Computed values

HSE06 run on rhombohedral MgCdSn2O6 (R3) finished: unit cell volume (hexagonal axes) = 361.5 Å³, number of atoms in the cell = 30
r2SCAN run on BAsO3Se (P21) finished: unit cell volume = 417.8 Å³, number of formula units Z = 4, volume per atom = 17.41 Å³
Stillinger-Weber (force field) run on orthorhombic HgZn4Se4Te (Imm2) finished: unit cell volume = 496.3 Å³, number of atoms in the cell = 20, volume per atom = 24.82 Å³
PET-OMat-S (machine-learned potential) run on rhombohedral FePtNi2 (R-3m) finished: unit cell volume (hexagonal axes, 12 atoms) = 150.4 Å³, volume per atom = 12.53 Å³
HSE06 run on Mg3ZnN2O (P4/mmm) finished: unit cell volume (Z = 1) = 77.89 Å³, volume per atom = 11.13 Å³
PBEsol run on rhombohedral LaBiScAlO6 (R3) finished: unit cell volume (hexagonal axes, 30 atoms) = 358.6 Å³, volume per atom = 11.95 Å³
r2SCAN run on monoclinic MnAl2Si (P21/c) finished: unit cell volume (Z = 4) = 237.1 Å³
CHGNet 0.3.0+D3(BJ) (machine-learned potential) run on hexagonal WMoS2Se2 (P-6m2) finished: unit cell volume (6 atoms) = 112.2 Å³
r2SCAN+rVV10 run on monoclinic FrGa3I8 (C2/m) finished: unit cell volume = 1095 Å³, number of atoms in the cell = 24
MACE-MPA-0 (machine-learned potential) run on Pt3NiSi4 (P21/m) finished: unit cell volume (Z = 2) = 231.2 Å³, volume per atom = 14.45 Å³
r2SCAN run on monoclinic Ba2Cu2HfS5 (C2/m) finished: unit cell volume = 444.5 Å³, number of formula units Z = 2
PBEsol run on trigonal SrRuFeO6 (P-31c) (remark: doubtful) finished: unit cell volume (18 atoms) = 230.0 Å³, volume per atom = 12.78 Å³